1. IrCu (space group R-3m): LAK volume of the conventional unit cell (hexagonal axes) 81.71 Å³, number of atoms in the cell 6
2. Ta$_5$W (space group P$\bar{3}$m1, no. 164): EAM (force field) volume of the conventional unit cell 105.5 Å³, number of atoms in the cell 6
3. NaTiO(PO$_4$) (space group Cc, no. 9): DFT-r2SCAN volume of the conventional unit cell (32 atoms) 360.6 Å³
4. SrO (space group P63/mmc): rigid-ion Morse (force field) volume of the conventional unit cell (Z = 2) 68.66 Å³
5. CsNaAu2 (space group P4/mmm): DFT-r2SCAN volume of the conventional unit cell 117.1 Å³, number of formula units Z 1
6. KMgAuSe$_2$ (space group P2/c, no. 13): r2SCAN+D3(BJ) volume of the conventional unit cell 267.2 Å³, number of formula units Z 2
7. Cu$_2$AuVSe$_4$ (space group P$\bar{4}$2c, no. 112): DFT-r2SCAN volume of the conventional unit cell 374.4 Å³, number of atoms in the cell 16
8. ordered Sn$_{0.25}$Si$_{0.75}$ (space group Fmm2, no. 42): DFT-r2SCAN volume of the conventional unit cell 394.9 Å³, number of atoms in the cell 16, volume per atom 24.68 Å³
9. ordered Cd$_{0.5}$Hg$_{0.5}$Te (space group P3m1, no. 156): Stillinger-Weber (force field) volume of the conventional unit cell 135.4 Å³, number of atoms in the cell 4
10. YIn$_2$Sc$_3$Pd$_6$ (space group Immm, no. 71): PET-MAD-S 1.6 (machine-learned potential) volume of the conventional unit cell (Z = 2) 436.4 Å³
11. GeSnO4 (space group P21/c): rigid-ion Morse (force field) volume of the conventional unit cell (12 atoms) 127.4 Å³
12. rock-salt MnO: optB88-vdW (remark: not the ground state) volume of the conventional unit cell (Z = 4) 86.87 Å³, volume per atom 10.86 Å³
13. TiPd$_2$ (space group Immm, no. 71): PET-MAD-S 1.6 (machine-learned potential) (remark: doubtful: it relaxed to a cell whose proportions differ from the given one's by over 8%) volume of the conventional unit cell (Z = 2) 91.48 Å³
14. TaTi$_3$Si$_2$Ge$_2$ (space group Pmmm, no. 47): DFT-r2SCAN volume of the conventional unit cell (8 atoms) 124.4 Å³, volume per atom 15.55 Å³
15. K$_4$P$_3$ (space group Cmcm, no. 63): r2SCAN+rVV10 volume of the conventional unit cell 820.4 Å³, number of atoms in the cell 28, volume per atom 29.30 Å³
16. Sr$_5$N$_2$S$_2$ (space group C2/m, no. 12): DFT-PBEsol volume of the conventional unit cell (Z = 2) 438.8 Å³
17. Ti2VSi3 (space group Amm2): PET-OMat-S (machine-learned potential) volume of the conventional unit cell (12 atoms) 168.8 Å³
18. CsBa2I4Cl (space group I4/mcm): r2SCAN+rVV10 volume of the conventional unit cell 1334 Å³, number of formula units Z 4
19. zinc-blende GaP (space group F-43m): PBEsol+D3 volume of the conventional unit cell (8 atoms) 162.4 Å³
20. Cr$_3$NiRh$_{12}$ (space group P4/mmm, no. 123): DFT-r2SCAN volume of the conventional unit cell (16 atoms) 215.0 Å³
21. Zr2CN (space group Pnnm): HSEsol volume of the conventional unit cell 97.50 Å³, number of atoms in the cell 8
22. ordered BaSe$_{0.25}$Te$_{0.75}$ (space group Cmmm, no. 65): DFT-r2SCAN volume of the conventional unit cell 674.9 Å³, number of atoms in the cell 16
23. CuN$_2$I (space group Pmn2$_1$, no. 31): DFT-r2SCAN volume of the conventional unit cell (8 atoms) 206.4 Å³
24. Rb$_2$HgGeSe$_4$ (space group I$\bar{4}$2m, no. 121): PET-OMAD-S (machine-learned potential) volume of the conventional unit cell 461.3 Å³, number of formula units Z 2